compound; space group; case; functional; remark; result
C4H14F4N2Si; P21/c; -; HSE06; -; calculated energy gap 8.96 eV
ScRu2IrC; P4/mmm; -; r²SCAN; -; B0 263 GPa
film of Fe(110) on CuAlSe2(110); -; -; r²SCAN+rVV10; -; "shortest film–substrate distance 2.35 Å; interfacial dipole 0.638 eV"
RbNb4Br11; Pmma; -; r²SCAN+rVV10; -; "C11 82.0 GPa; C12 24.2 GPa; C13 15.4 GPa; C22 78.5 GPa; C23 9.1 GPa; C33 36.0 GPa"
Si0.7Sr0.3O1.7/GaN; -; -; r²SCAN; a learned potential made the glass; "density of the dielectric 2.895 g/cm³; optical permittivity of the dielectric 2.362"
LaAgOSe; P4/nmm; (100) surface, 8.2 Å film; HSE06; -; surface ionisation energy 4.13 eV
Ba6Bi6O17; Immm; -; r²SCAN, with independent particles; -; "imaginary part of the film's refractive index at 365 nm 0.58; optical constant n of the film at a wavelength of 365 nm 1.98"
Ca2Co5Ge4; Fmmm; -; r²SCAN; -; total magnetic moment per atom 0.00 μ_B/atom
CuAl5Se8; C2; -; r²SCAN; without LO-TO splitting; ω_max(Γ) 405 cm-1
double perovskite Sr2DyNbO6; -; zirconium dopant on a dysprosium site, optimal growth conditions for forming the defect; r²SCAN with HSE06 band edges; further charges may be stable; ΔHf (EF = E_VBM + Eg/2) -1.71 eV
C14H2F10N2; P2_1/c; -; r²SCAN+rVV10; -; "energy above the hull (EAH) 380 meV atom⁻¹; crystal binding energy relative to isolated atoms 5.28 eV atom⁻¹; density 2.04 g/cm³"
BiInS2; C2/m; -; r²SCAN+SOC; The undoped crystal's own electrons and holes change the coefficient by 10 μV/K or more up to 10²⁰ per cm³ at 300 K, up to 10²⁰ at 600 K and up to 10²⁰ at 900 K, and the second set's often at heavier doping and lower temperature too. Those values hang on the overlap, and on giving electrons and holes the same relaxation time. r2SCAN can close a real gap. HSE06 gives these bands no gap; "intrinsic S at T = 300 K along the principal axis with the smallest σ -16 μV/K; intrinsic S at T = 600 K along the principal axis with the smallest σ -66 μV/K; intrinsic S at T = 900 K along the principal axis with the smallest σ -121 μV/K"